Ni2AlO4 (#227) | DFT-PBEsol | magnetic moment 3.00 μB/formula unit
ScSbCr2O6 (#146) | DFT (LDA) (remark: not the ground state) | magnetic moment 6.0 μB/formula unit